With r2SCAN, we obtain for CaSnGeO5 (C2/c) an electronic part of the relative permittivity (ε_el) of 3.45, an ionic dielectric constant ε_ion of 9.80, an optical refractive index of 1.86, a Δn of 0.054, a reflectance in the transparent region below the gap of 0.090 and an electronic polarizability of 11.0 Å³ per formula unit.
Calculations on TlSc3(BO3)4 (R32) (at 300 K) with r2SCAN yield a phonon frequency at 50% of cumulative κ_lat (grain size 100 nm) of 120 cm⁻¹ and a phonon frequency at 90% of cumulative κ_lat (grain size 100 nm) of 305 cm⁻¹.
With r²SCAN+rVV10, we obtain for C₁₁H₁₆ClN₃O₆S₂ (P1̄, No. 2) an EFG tensor eigenvalue V_zz for Cl of 35.9 ×10²¹ V/m², an EFG asymmetry parameter η at the Cl site of 0.13, a size of the Cl NMR quadrupolar coupling C_Q of 70.9 MHz and a highest pure quadrupole resonance frequency of chlorine of 35.6 MHz.
Calculations on a Pd₂Si (0001) [P6̄2m]/InGaO₃ (0001) [P6₃/mmc] stack with r²SCAN+rVV10 (remark: this method failed a lab check: work of separation) yield an interfacial work of separation of 1.68 J/m2.
Calculations on Sr₄Zr₄O₁₁ (Pm, No. 6) with r2SCAN yield a second-order elastic constant C46 of -0.3 GPa.
Calculations on Cs2SI2Br4 (I4/mmm) with PBEsol yield an average electron effective mass of 0.24 m_0.
Calculations on La₃ZnAl₂ (P3̄m1, No. 164) with r2SCAN yield an aluminum 3p occupation number per atom of 2.0 and an occupied Al 3p band center relative to the Fermi level of -1.31 eV.
Calculations on Zr (Im-3m) (no spin) with r2SCAN yield a ΔH_f of 0.12 eV atom⁻¹.
Calculations on Ag₃Fe₂Br₈ (C2/m, No. 12) with r²SCAN+U+rVV10 yield a hull distance of 58 meV per atom and a mass per unit volume of 5.06 g cm⁻³.
Calculations on La₂PdSi₃ (Imm2, No. 44) with r2SCAN yield an interband ε_2 averaged over 800–2500 nm of 25.
With PBEsol, we obtain for LaZn₂Ge₂ (C2/m, No. 12) a volume of 19.3 Å³ per atom.
Calculations on an As (0001) [R3̄m]/InGaO₃ (0001) [P6₃/mmc] stack with r²SCAN+rVV10 yield a shortest film–substrate distance of 2.93 angstrom and a dipole-induced potential shift at the interface of 0.19 eV.